* Ba3ThSe7 [Imm2, #44], on the r2SCAN+rVV10 structure: G₀W₀@r²SCAN, plus r²SCAN's shift by spin-orbit coupling calculated band gap E_g 2.2 eV
* Mo3Ni [Cmmm, #65]: r2SCAN Ni local moment 0.06 Bohr magnetons
* GdMgPt [P-62m, #189]: r2SCAN Fermi-level DOS projected onto Gd 5d orbitals (per eV per Gd atom) 0.97, Fermi-level DOS projected onto Gd 4f orbitals (per eV per Gd atom) 0.036, Fermi-level DOS projected onto Pt 5d orbitals (per eV per Pt atom) 0.14
* PdTe [R3m]: r2SCAN mass density 8.44 g/cm^3, energy above the convex hull of competing phases 2 meV atom⁻¹, D(E_F) 0.43 per eV per atom [measured: PdTe (kotulskite, nickeline type, P63/mmc): density 9.18 g/cm³]
* Ca5Au6In [Immm, #71]: r2SCAN average partial charge on calcium by Bader partitioning 1.40 e, average partial charge on gold by Bader partitioning -1.22 e, average partial charge on indium by Bader partitioning 0.32 e
* La3RhPdPtSn3 [P-6, #174]: r2SCAN Fermi-level DOS projected onto La 5d orbitals (per eV per La atom) 0.37, Fermi-level DOS projected onto La 4f orbitals (per eV per La atom) 0.050, Fermi-level DOS projected onto Rh 4d orbitals (per eV per Rh atom) 0.23, Fermi-level DOS projected onto Pd 4d orbitals (per eV per Pd atom) 0.093, Fermi-level DOS projected onto Pt 5d orbitals (per eV per Pt atom) 0.12, Fermi-level DOS projected onto Sn 5s orbitals (per eV per Sn atom) 0.012
* ZnSiAs2 [Pna2_1, #33]: r²SCAN+rVV10 rigidity modulus 48 GPa, tensile modulus 119 GPa
* Cu5Al2Si [I4/mmm, #139]: r2SCAN CIE L* 87, colour parameter a* 0.00, CIE 1976 b* coordinate 12, chroma (C*_ab) 12
* Fr2TlRhF6(110) surface [Fm-3m, #225], 13.1 Å film: TM surface electron affinity χ 2.7 eV
* Au2O(SeO3)2 [Pba2]: r²SCAN+rVV10 principal EFG component V_zz at the Se site -34.4 ×10²¹ V/m², EFG asymmetry (Se) 0.10
* C16H10N4O4PbS2 [P2/c, #13]: r²SCAN+rVV10 number of electrons in occupied 3p states per S atom 3.9, mean energy of the filled sulfur 3p states measured from the valence band edge -3.65 eV
* CaAlSiO4(OH) [P2_12_12_1, #19]: HSE06 calculated band gap E_g 7.3 eV
* Ir2CuZn3 [Cmmm]: r2SCAN average partial charge on iridium by Bader partitioning -0.78 e, average partial charge on copper by Bader partitioning 0.06 e, average partial charge on zinc by Bader partitioning 0.50 e
* Ni5Cu3 [Cmmm, #65]: PBEsol total magnetic moment per atom 0.2 μB per atom
* Rb2HfBr4Cl2 [C2/m]: r²SCAN+rVV10 ⟨V_Bader⟩(Rb) 28.4 Å3, ⟨V_Bader⟩(Hf) 12.0 Å3, ⟨V_Bader⟩(Br) 37.3 Å3, ⟨V_Bader⟩(Cl) 31.9 Å3
* Y5Ni2In [I4/mcm, #140]: r2SCAN ⟨V_Bader⟩(Y) 19.7 Å3, ⟨V_Bader⟩(Ni) 27.9 Å3, ⟨V_Bader⟩(In) 44.1 Å3